With r2SCAN with HSE06 band edges, we obtain for an O interstitial (O_{i}) in lanthanum tantalate [Cmc21] (growth conditions most conducive to defect formation) (remark: further charges may be stable; The perfect crystal gains by a distortion that a defect or a carrier set off in the larger supercell, so it is probably unstable at 0 K, and these numbers are for the undistorted form) a defect formation energy of the 0 charge state for E_F at the valence band edge of 2.06 eV, a defect formation energy of the -1 charge state for E_F at the valence band edge of 4.44 eV and a defect formation energy of the -2 charge state for E_F at the valence band edge of 6.42 eV.

Calculations on MoCuZn [P4mm] with AM05 yield a calculated energy gap of 0.00 eV.

Calculations on Na3Sn2ClF6 [R-3c] with DFT-r2SCAN yield an optical permittivity ε_opt of 2.86, a lattice contribution to the permittivity ε_latt of 8.06, an index of refraction (n) of 1.69, a double refraction of 0.186, a reflectance R (hν < E_g) of 0.066 and an optical polarizability of 18.6 Å³ per formula unit.

Calculations on Fe10Ni7O24 [C2/m] with DFT-r2SCAN yield a calculated energy gap of 0.00 eV.

Calculations on TeSe2 [C2/m] with optB88-vdW yield a lowest q = 0 optical phonon frequency ν_opt (minus sign if imaginary) of -69.65 cm⁻¹.

With DFT-r2SCAN, we obtain for Al4Mn5Ti [P4/mmm] an unscreened Drude plasma frequency ħω_p of 4.86 eV, a lowest principal unscreened plasma frequency of 3.78 eV, a lowest plasmon frequency of 17.44 eV, a solar absorptance of an opaque sample of 44 %, a visible light transmission (VLT) through a 10 nm film of 27 % and an energy width ΔE of the hyperbolic window of 0.00 eV.

With TASK, we obtain for AlGa2YN4 [Pmm2] a calculated minimum direct band gap of 3.263 eV.

With DFT-r2SCAN, we obtain for Y3ONSe2 [C2/m] an optical permittivity ε_opt of 5.92, a lattice contribution to the permittivity ε_latt of 8.94, an index of refraction (n) of 2.43, a double refraction of 0.082, a reflectance R (hν < E_g) of 0.174 and an optical polarizability of 21.6 Å³ per formula unit.